Calculated properties

C18H12F4MnN2O6 in P-1, (1-10) surface, ending in half a plane of H over H, 2 O (out of CO2), F (out of CF), C (out of CH) and C, from the bulk band edges; r²SCAN+rVV10; surface ionization potential: 4.95 eV
alpha-PdSn2; r2SCAN; absorptive part of the interband relative permittivity at 0.5 eV: 56; absorptive part of the interband relative permittivity at 0.75 eV: 44; absorptive part of the interband relative permittivity at 1 eV: 40; absorptive part of the interband relative permittivity at 1.25 eV: 31; absorptive part of the interband relative permittivity at 1.5 eV: 31; absorptive part of the interband relative permittivity at 2 eV: 31
LaFe2Si in R-3m; r2SCAN; largest sphere-integrated spin magnetic moment: 2.12 Bohr magnetons
WFe4Ru in F-43m; r²SCAN + SOC; spin part of the magnetisation: 1.54 T
RbNaHg2Sb2 in P-3m1; r²SCAN+rVV10; total DOS at the Fermi energy calculated with SOC: 0.05 per eV per atom
Ag4In5Ga2 in P-1; r2SCAN; Fermi-level DOS projected onto Ag 4d orbitals (per eV per Ag atom): 0.054; Fermi-level DOS projected onto In 5s orbitals (per eV per In atom): 0.10; Fermi-level DOS projected onto In 5p orbitals (per eV per In atom): 0.37; Fermi-level DOS projected onto Ga 4s orbitals (per eV per Ga atom): 0.091; Fermi-level DOS projected onto Ga 4p orbitals (per eV per Ga atom): 0.32
BaTe (barium telluride) in P6_3/mmc; HSE06; calculated minimum direct band gap: 2.53 eV; calculated band gap in the presence of spin-orbit coupling: 2.15 eV; calculated smallest direct gap including spin–orbit coupling (SOC): 2.24 eV
Ga2VMoO6 in C2/c, (001) surface, ending in 3 O over Ga; r²SCAN+U; height of occupied surface states above the valence-band maximum (VBM): 0.63 eV; isotropic part of the surface stress tensor (positive for tension): 1.1 N/m
Y2BiP in R-3m; r²SCAN+rVV10 (remark: metallic, and in good metals electrons carry most of the heat); bulk-to-shear modulus ratio: 1.63; longitudinal sound velocity: 4.56 km s⁻¹; transverse elastic wave velocity vt: 2.65 km s⁻¹; average sound velocity: 2.94 km s⁻¹; Debye characteristic temperature: 294 K; glass limit of κ_lat: 0.62 W m-1 K-1
La2Ni4InSb3 in P-4m2; r2SCAN; atomic volume: 20.1 Å³/atom
Zn2Cd2SeS3 in P1; PBEsol (remark: doubtful); static εr: 11.4
CdTiO3 (cadmium titanium oxide) in Cmc2_1, lattice fixed to that of ZnTiO3; PBEsol; lowest q = 0 optical phonon frequency ν_opt (minus sign if imaginary): 76.90 cm^-1; mean electronic dielectric constant ε∞: 6.802; zero-frequency electronic refractive index (directional average): 2.608
Pd3Ag2Sn in P2/m; HSE06; density of electronic states g(E) within roughly 0.4 eV on either side of the Fermi level: 0.258 states/eV per atom
LaPdSbO6 in P312, holes in the valence band; HSE06 + SOC; S (900 K, doping 1e+18 cm⁻³): 847 μV/K; S (900 K, doping 1e+19 cm⁻³): 649 μV/K; S (900 K, doping 1e+20 cm⁻³): 451 μV/K; S (900 K, doping 1e+21 cm⁻³): 255 μV/K
Ni3Cu in I4/mmm; PBEsol; ΔHf: 0.03 eV atom⁻¹
LuSCl in Pmmn; r²SCAN+rVV10; m*_DOS,h: 2.4 m₀; effective density of states in the valence band at 300 K: 9e+19 cm^-3; energy spacing of the two uppermost valence bands: 0.00 eV
SrCu(SeO4)2 in P-1; r2SCAN; Se–O nearest-neighbor distance: 1.63 Å; Cu–O nearest-neighbor distance: 1.97 Å; Sr–O nearest-neighbor distance: 2.78 Å
Cs3Ca2Br4Cl3 in Immm; r²SCAN + SOC; spin splitting ΔEVB: 0.00 meV; VB spin-splitting coefficient α: 0.00 eV Å; spin splitting of the conduction band: 0.00 meV; spin-splitting strength α in the conduction band: 0.00 eV Å
Sr3PbF8 in I4/mmm; r2SCAN; atomic volume: 16.5 Å³/atom
Li2CuSb in F-43m; r2SCAN; specific heat cv at 298 K: 0.453 J g⁻¹ K⁻¹
Zr4LiCu in Cmmm; HSE06; lowest q = 0 optical phonon frequency ν_opt (minus sign if imaginary): 108.8 cm^-1
c-zirconium(IV) nitride in I-43d; r2SCAN (remark: signs depend on the cell's orientation); piezoelectric stress coefficient e14: -0.85 C/m²
ZrVSn in P4/nmm; r2SCAN; Zr 4d electron count per atom (filled states): 3.1; centroid of the occupied Zr 4d PDOS (EF = 0): -1.64 eV; V 3d electron count per atom (filled states): 3.9; centroid of the occupied V 3d PDOS (EF = 0): -1.41 eV; Sn 5s electron count per atom (filled states): 1.3; centroid of the occupied Sn 5s PDOS (EF = 0): -8.08 eV
CeMnInCl6 in P-31c; r²SCAN+U+rVV10; magnetic moment: 0.67 Bohr magnetons per atom